Computed values

Formula, Space group, Method, Result, experiment
Sc11Nb3O24, P1, r2SCAN shifted to the HSE06 gap, refractive index at long wavelengths 2.12; electronic permittivity 4.51; refractive index at 589 nm 2.17; birefringence at long wavelengths 0.044; birefringence at 589 nm 0.049; Abbe number 32, -
Ga4Sb3As, P-43m, r2SCAN+rVV10 shifted to the HSE06 gap, refractive index at long wavelengths 3.67; electronic permittivity 13.5; refractive index at 589 nm 4.77; onset of direct absorption at 1 per μm 0.78 eV; computed onset above band gap 0.31 eV; onset of direct absorption at 10 per μm 1.97 eV, "GaAs0.25Sb0.75 (alloy): electronic permittivity 12.1 (film, 77 K, spectral thermal emittance)"
CaCoHf2N4, Cmcm, r2SCAN shifted to the HSE06 gap, refractive index at long wavelengths 3.38; electronic permittivity 11.4; refractive index at 589 nm 2.95; birefringence at long wavelengths 0.444; birefringence at 589 nm 0.706; onset of direct absorption at 1 per μm 1.47 eV, -
CsRbCoBr4, P21/m, r2SCAN+U+rVV10 shifted to the HSE06 gap, refractive index at long wavelengths 1.72; electronic permittivity 2.97; refractive index at 589 nm 1.75; birefringence at long wavelengths 0.010; birefringence at 589 nm 0.011; Abbe number 32, -
rubidium zinc palladium fluoride Rb2Zn3PdF12, R-3m, r2SCAN shifted to the HSE06 gap, refractive index at long wavelengths 1.60; electronic permittivity 2.57; refractive index at 589 nm 1.66; birefringence at long wavelengths 0.029; birefringence at 589 nm 0.034; onset of direct absorption at 1 per μm 2.80 eV, -
rubidium sodium lithium fluoride RbNa2LiF4, Cmcm, r2SCAN shifted to the HSE06 gap, refractive index at long wavelengths 1.38; electronic permittivity 1.90; refractive index at 589 nm 1.38; birefringence at long wavelengths 0.005; birefringence at 589 nm 0.005; Abbe number 100, -
sibirskite (CaBO2(OH)), -, r2SCAN shifted to the HSE06 gap, refractive index at long wavelengths 1.62; electronic permittivity 2.62; refractive index at 589 nm 1.63; birefringence at long wavelengths 0.081; birefringence at 589 nm 0.083; Abbe number 70, "refractive index 1.643 (sibirskite, at 589 nm, middle principal value)"
francium rubidium lutetium fluoride Fr2RbLuF6, Fm-3m, r2SCAN shifted to the HSE06 gap, refractive index at long wavelengths 1.49; electronic permittivity 2.23; refractive index at 589 nm 1.50; Abbe number 99; onset of direct absorption at 1 per μm 8.20 eV; computed onset above band gap 0.43 eV, -